First-principles data

At the r2SCAN+rVV10 level, CsSe3YZn [Cmcm, orthorhombic] shows a Vzz at the Cs nucleus of 5.55 ×10²¹ V/m², a ηQ(Cs) of 0.47, an absolute value of eQV_zz/h at the cesium nucleus of 0.461 MHz, a highest pure quadrupole resonance frequency of cesium of 0.096 MHz, a Vzz at the Y nucleus of 3.07 ×10²¹ V/m² and a ηQ(Y) of 0.21.
According to r2SCAN+rVV10, Cl4CsLiSn [P21/m, monoclinic] has a Vzz at the Cs nucleus of 0.67 ×10²¹ V/m², a ηQ(Cs) of 0.34, an absolute value of eQV_zz/h at the cesium nucleus of 0.056 MHz, a highest pure quadrupole resonance frequency of cesium of 0.012 MHz, a Vzz at the Li nucleus of -0.139 ×10²¹ V/m² and a ηQ(Li) of 0.56.